Computed values

DFT (PBE) run on RhSbSe [P213] finished: cell volume (Z = 4) = 244.9 Å³
r²SCAN+rVV10 run on LiAgGa2S4 [I-4] finished: volume of the conventional unit cell = 327.5 Å³, number of atoms in the cell = 16
DFT (PBEsol) run on tetragonal SrFeO₂ [#123] finished: volume of the unit cell (4 atoms) = 51.53 Å³, volume per atom = 12.88 Å³
CHGNet 0.3.0 (machine-learned potential) run on L12 FePt₃ [#221] (remark: not the ground state) finished: unit cell volume (4 atoms) = 58.99 Å³, volume per atom = 14.75 Å³
r²SCAN+rVV10 run on CsCl-type YZn finished: unit-cell volume = 44.78 Å³, number of formula units Z = 1
WC run on MgSn2CdTe4 [P2/m] finished: unit cell volume = 233.2 Å³, number of atoms in the cell = 8, volume per atom = 29.15 Å³
GFN1-xTB (tight binding) run on trigonal Ga₃AlPAs₃ [#156] finished: unit cell volume = 184.0 Å³, number of formula units Z = 1
DFT (PBEsol) run on CoB [I41/amd] finished: unit cell volume = 121.6 Å³, number of formula units Z = 8
r2SCAN meta-GGA run on Zn2Si2P3Bi [C2] finished: cell volume = 340.6 Å³, number of atoms in the cell = 16, volume per atom = 21.29 Å³
HSE06 hybrid DFT run on orthorhombic CaLaCu₂Ge₄ [#38] finished: cell volume V (Z = 2) = 316.4 Å³
r2SCAN meta-GGA run on monoclinic V₅W₇ [#12] finished: unit cell volume = 354.0 Å³, number of formula units Z = 2
rVV10 run on monoclinic MoZr₂Se₆ [#12] (remark: not the ground state) finished: conventional cell volume (Z = 2) = 436.4 Å³
r2SCAN meta-GGA run on Hf3Zr2N5 [Immm] finished: cell volume V = 234.3 Å³, number of formula units Z = 2
WC run on tetragonal TiTa₂Mo [#123] finished: unit cell volume (Z = 1) = 67.04 Å³
optB86b-vdW run on monoclinic Ag₂Bi₄WO₁₀ [#7] finished: cell volume (34 atoms) = 507.3 Å³
PBE+D3(BJ) run on monoclinic TiCl₄ [#13] finished: volume of the conventional unit cell (Z = 2) = 246.0 Å³
r²SCAN+SOC run on ZrTi2AgIn2 [I4/mmm] finished: cell volume V = 461.4 Å³, number of atoms in the cell = 24
r2SCAN meta-GGA run on orthorhombic Cd₄SSeTe₂ [#25] finished: unit cell volume (8 atoms) = 199.0 Å³
MACE-MPA-0 (machine-learned potential) run on InAlN2 [P3m1] finished: cell volume V = 52.61 Å³, number of atoms in the cell = 4, volume per atom = 13.15 Å³
r2SCAN meta-GGA run on monoclinic Ba₃Pt₃AlZn₂In₃ [#8] finished: unit cell volume (24 atoms) = 640.9 Å³
HSE06 hybrid DFT run on monoclinic Zr₂Ni₂Cu [#15] finished: unit-cell volume = 308.5 Å³, number of atoms in the cell = 20
PET-OMat-S (machine-learned potential) run on Li3NbS4 [P-43m] finished: volume of the conventional unit cell = 225.6 Å³, number of atoms in the cell = 8
r²SCAN+rVV10 run on MoBrF2 [C2/m] finished: unit-cell volume (Z = 4) = 299.8 Å³
rev-vdW-DF2 run on rhombohedral InCuSe₂ [#166] finished: cell volume (hexagonal axes) = 328.3 Å³, number of formula units Z = 3
r2SCAN meta-GGA run on rhombohedral Ta₂Ti₃Ir [#166] finished: unit cell volume (hexagonal axes, 18 atoms) = 299.4 Å³
r²SCAN+D4 run on In8P7As [F-43m] finished: unit cell volume (64 atoms) = 1653 Å³
HSE06 hybrid DFT run on tetragonal Ag₂HgBr₄ [#82] finished: unit cell volume = 472.9 Å³, number of formula units Z = 2, volume per atom = 33.78 Å³
r2SCAN meta-GGA run on hexagonal Ta₆WN₇ [#174] finished: cell volume V (Z = 1) = 149.4 Å³, volume per atom = 10.67 Å³
DFT (PBEsol) run on TiMn₂ Laves phase finished: unit-cell volume (Z = 4) = 146.0 Å³
rev-vdW-DF2 run on triclinic AgGaCl₄ [#2] finished: unit cell volume (Z = 2) = 328.8 Å³, volume per atom = 27.40 Å³
DFT-LDA run on cubic Mg₆In₂N [#225] finished: volume of the conventional unit cell = 669.5 Å³, number of atoms in the cell = 36
r2SCAN meta-GGA run on Sr3Nb4O12 [Im-3] finished: conventional cell volume = 510.7 Å³, number of formula units Z = 2, volume per atom = 13.44 Å³